First-principles data

ordered Hf0.5Zr0.5O2 in P-4m2 was studied in DFT-r2SCAN, where its isochoric heat capacity (50 K) equals 9.3 J/(mol K), its isochoric heat capacity (100 K) equals 23.7 J/(mol K), its isochoric heat capacity (200 K) equals 44.7 J/(mol K), its isochoric heat capacity (298 K) equals 56.7 J/(mol K), its isochoric heat capacity (600 K) equals 69.0 J/(mol K) and its isochoric heat capacity (1000 K) equals 72.6 J/(mol K).

Y3RhPt2AlSn2 in Amm2 was studied in DFT-r2SCAN, where its energy above hull equals 25 meV/atom, its cohesive energy equals 5.50 eV/atom, its states at Fermi level equals 0.47 per eV per atom, its unenhanced Sommerfeld coefficient equals 9.90 mJ/(mol K²), its density equals 9.09 g/cm³ and its formation energy with spin-orbit coupling equals -1.122 eV/atom.

MnP-type FeAs(001) (film thickness 11.8 Å) was studied in PBEsol+DMFT (remark: not the ground state), where its electronic heat capacity coefficient γ equals 21.38 mJ/(mol K²).

HfTa(PO4)3 in R3c was studied in DFT-r2SCAN, where its isochoric heat capacity (50 K) equals 49 J/(mol K), its isochoric heat capacity (100 K) equals 117 J/(mol K), its isochoric heat capacity (200 K) equals 212 J/(mol K), its isochoric heat capacity (298 K) equals 274 J/(mol K), its isochoric heat capacity (600 K) equals 364 J/(mol K) and its isochoric heat capacity (1000 K) equals 398 J/(mol K).

Zr7B3 metallic glass was studied in DFT-r2SCAN (remark: a learned potential made the glass), where its vibrational entropy at 300 K equals 3.52 k_B per atom and its zero-point energy equals 45.5 meV/atom.

Y2CoNi4Si3 in P-4m2 (under 4 GPa) was studied in PBEsol+DMFT, where its electronic heat capacity coefficient γ equals 40.13 mJ/(mol K²).

Sc2Co2Ga3 in C2/m was studied in DFT-r2SCAN, where its energy above hull equals 54 meV/atom, its cohesive energy equals 4.19 eV/atom, its states at Fermi level equals 0.47 per eV per atom, its unenhanced Sommerfeld coefficient equals 7.70 mJ/(mol K²) and its density equals 6.44 g/cm³.

a-Te-Se-Si-Ge (35 at.% Se, 10 at.% Si and 6 at.% Ge, balance Te) was studied in r2SCAN+rVV10 (remark: a learned potential made the glass; the alloy has partly unmixed), where its vibrational entropy at 300 K equals 5.38 k_B per atom and its zero-point energy equals 25.4 meV/atom.

Within DFT-r2SCAN, Pd2CuAg in R-3m is found to have an energy above hull of 27 meV/atom, a cohesive energy of 3.81 eV/atom, a states at Fermi level of 0.47 per eV per atom, an unenhanced Sommerfeld coefficient of 4.40 mJ/(mol K²) and a density of 10.87 g/cm³.

As measured, MoSi2 (I4/mmm) has a Sommerfeld coefficient of 0.57 mJ/(mol K²) (low-temperature specific heat). Within PBEsol+DMFT, MoSi2 in Pnma is found to have an electronic heat capacity coefficient γ of 0.738 mJ/(mol K²).

In experiments on UIr2Zn20 (Fd-3m), the Sommerfeld coefficient is 451 mJ/(mol K²) (single crystal, heavy fermion, approximate low-temperature C/T, zero field, specific heat). UIr2Zn20 in Fd-3m was studied in DFT-r2SCAN, where its energy above hull equals 0.0 meV/atom, its cohesive energy equals 2.34 eV/atom, its states at Fermi level equals 0.26 per eV per atom, its unenhanced Sommerfeld coefficient equals 14.0 mJ/(mol K²), its density equals 9.14 g/cm³ and its formation energy with spin-orbit coupling equals -0.199 eV/atom.

Within DFT-r2SCAN, Ca2CuAg3 in Fmmm is found to have an energy above hull of 62 meV/atom, a cohesive energy of 2.97 eV/atom, a states at Fermi level of 0.36 per eV per atom, an unenhanced Sommerfeld coefficient of 5.04 mJ/(mol K²) and a density of 5.77 g/cm³.

Within DFT-r2SCAN, NiPd5Pt6 in Immm is found to have an energy above hull of 17 meV/atom, a cohesive energy of 4.99 eV/atom, a states at Fermi level of 1.27 per eV per atom, an unenhanced Sommerfeld coefficient of 35.9 mJ/(mol K²), a density of 16.45 g/cm³ and a formation energy with spin-orbit coupling of -0.050 eV/atom.

amorphous Si53Mg47 oxynitride with 43% N was studied in r2SCAN+rVV10 (remark: a learned potential made the glass), where its vibrational entropy at 300 K equals 1.64 k_B per atom and its zero-point energy equals 94.1 meV/atom.

ordered Mg0.4Cd0.6S in I-4m2 was studied in PET-OMAD-S (machine-learned potential), where its lowest optical phonon at the zone centre (negative if imaginary) equals 42.07 cm⁻¹, its mean linear thermal expansion coefficient at 300 K equals 3.509 10⁻⁶/K, its mean Grüneisen parameter at 300 K equals 0.387, its heat capacity at constant pressure at 300 K equals 45.50 J/(mol K) and its entropy at 298.15 K equals 66.52 J/(mol K).

amorphous Zr51Al28Si21 was studied in DFT-r2SCAN (remark: a learned potential made the glass), where its states at Fermi level equals 0.59 per eV per atom and its bare Sommerfeld coefficient equals 1.7 ×10⁻⁴ k_B/K per atom.

TiGeTe6 in C2/m was studied in r2SCAN+rVV10, where its isochoric heat capacity (50 K) equals 93.6 J/(mol K), its isochoric heat capacity (100 K) equals 152.8 J/(mol K), its isochoric heat capacity (200 K) equals 184.8 J/(mol K), its isochoric heat capacity (298 K) equals 192.8 J/(mol K), its isochoric heat capacity (600 K) equals 197.6 J/(mol K) and its isochoric heat capacity (1000 K) equals 199.2 J/(mol K).

Y4Co4In in C2/m was studied in DFT-r2SCAN, where its energy above hull equals 91 meV/atom, its cohesive energy equals 4.38 eV/atom, its states at Fermi level equals 0.56 per eV per atom, its unenhanced Sommerfeld coefficient equals 11.88 mJ/(mol K²) and its density equals 6.37 g/cm³.

YSc3Pd4 in P4/mmm was studied in DFT-r2SCAN, where its energy above hull equals 27 meV/atom, its cohesive energy equals 4.96 eV/atom, its states at Fermi level equals 0.59 per eV per atom, its unenhanced Sommerfeld coefficient equals 11.20 mJ/(mol K²) and its density equals 7.18 g/cm³.

Ag7ScF12 in R-3 was studied in DFT-r2SCAN, where its vibrational entropy (50 K) equals 116 J/(mol K), its vibrational entropy (100 K) equals 290 J/(mol K), its vibrational entropy (200 K) equals 550 J/(mol K), its vibrational entropy (298 K) equals 728 J/(mol K), its vibrational entropy (600 K) equals 1064 J/(mol K) and its vibrational entropy (1000 K) equals 1314 J/(mol K).

Sb2Se in P-3m1 was studied in r2SCAN+rVV10, where its isochoric heat capacity (50 K) equals 39.9 J/(mol K), its isochoric heat capacity (100 K) equals 61.5 J/(mol K), its isochoric heat capacity (200 K) equals 71.1 J/(mol K), its isochoric heat capacity (298 K) equals 72.9 J/(mol K), its isochoric heat capacity (600 K) equals 74.4 J/(mol K) and its isochoric heat capacity (1000 K) equals 74.7 J/(mol K).

TbRh2Ge2 in I4/mmm was studied in PBEsol+DMFT, where its electronic heat capacity coefficient γ equals 7.015 mJ/(mol K²).

Tm2Au2Sn in P42/mnm was studied in DFT-r2SCAN (remark: 4f levels left out), where its energy above hull equals 36 meV/atom, its states at Fermi level equals 0.27 per eV per atom, its unenhanced Sommerfeld coefficient equals 3.20 mJ/(mol K²), its density equals 12.68 g/cm³ and its formation energy with spin-orbit coupling equals -0.943 eV/atom.

Within DFT-r2SCAN, Co2RuIr in I-4m2 is found to have an energy above hull of 144 meV/atom, a cohesive energy of 5.60 eV/atom, a states at Fermi level of 1.14 per eV per atom, an unenhanced Sommerfeld coefficient of 10.72 mJ/(mol K²), a density of 13.68 g/cm³ and a formation energy with spin-orbit coupling of 0.112 eV/atom.

pyrite-type GeN2 was studied in DFT-r2SCAN, where its vibrational entropy (50 K) equals 0.6 J/(mol K), its vibrational entropy (100 K) equals 4.2 J/(mol K), its vibrational entropy (200 K) equals 17.4 J/(mol K), its vibrational entropy (298 K) equals 32.1 J/(mol K), its vibrational entropy (600 K) equals 70.8 J/(mol K) and its vibrational entropy (1000 K) equals 105.6 J/(mol K).

Within DFT-r2SCAN, MgCoGe in Pnma is found to have an energy above hull of 16 meV/atom, a cohesive energy of 3.63 eV/atom, a states at Fermi level of 0.37 per eV per atom, an unenhanced Sommerfeld coefficient of 2.58 mJ/(mol K²) and a density of 5.84 g/cm³.

a-Hf-Zr-Zn-O (cation ratio Hf:Zr:Zn = 67:25:8) was studied in r2SCAN+rVV10 (remark: a learned potential made the glass), where its vibrational entropy at 300 K equals 2.45 k_B per atom and its zero-point energy equals 66.7 meV/atom.

PdPtAuAl in P4mm was studied in DFT-r2SCAN, where its energy above hull equals 26 meV/atom, its cohesive energy equals 4.85 eV/atom, its states at Fermi level equals 0.28 per eV per atom, its unenhanced Sommerfeld coefficient equals 2.60 mJ/(mol K²), its density equals 14.34 g/cm³ and its formation energy with spin-orbit coupling equals -0.630 eV/atom.

YCu6Ga6 in Immm was studied in DFT-r2SCAN, where its energy above hull equals 0.0 meV/atom, its cohesive energy equals 3.73 eV/atom, its states at Fermi level equals 0.22 per eV per atom, its unenhanced Sommerfeld coefficient equals 6.6 mJ/(mol K²) and its density equals 7.94 g/cm³.

Ni2Pd3 in P4/mmm was studied in r2SCAN+DMFT at 600 K with a fixed double counting, where its magnetic ions' share of the states at the poorer edge of the gap by DMFT, taken as 0 if there is no gap or a wide band sets it equals 0.00 % and its electronic heat capacity coefficient by DMFT equals 43.5 mJ/(mol K²).

Sc2Fe2GeSiB in Cm was studied in DFT-r2SCAN, where its energy above hull equals 166 meV/atom, its cohesive energy equals 5.08 eV/atom, its states at Fermi level equals 0.40 per eV per atom, its unenhanced Sommerfeld coefficient equals 6.51 mJ/(mol K²) and its density equals 5.12 g/cm³.

Tl2AgI3 in R-3 was studied in r2SCAN+rVV10, where its isochoric heat capacity (50 K) equals 117.6 J/(mol K), its isochoric heat capacity (100 K) equals 139.8 J/(mol K), its isochoric heat capacity (200 K) equals 147.0 J/(mol K), its isochoric heat capacity (298 K) equals 148.2 J/(mol K), its isochoric heat capacity (600 K) equals 149.4 J/(mol K) and its isochoric heat capacity (1000 K) equals 149.4 J/(mol K).